Calculated properties

Boltzmann equation in r²SCAN+rVV10, with Mg's mass set to 65.4 run on ilmenite-type MgGeO3 (space group #148), temperature: 300, grain: 20, mass of: Mg, mass: 65.4 finished: direction-averaged κ_L (20 nm grains, 300 K, r²SCAN phonon BTE, one element's mass changed) = 5.02 W/m-K